DFT-r2SCAN run on ZrPdCuAl (P-6m2) finished: quadrupole coupling size (Cu) = 4.71 MHz, highest NQR line (Cu) = 2.35 MHz, field gradient Vzz (Al) = 3.51 ×10²¹ V/m², field gradient's asymmetry (Al) = 0.00, quadrupole coupling size (Al) = 12.4 MHz, highest NQR line (Al) = 3.73 MHz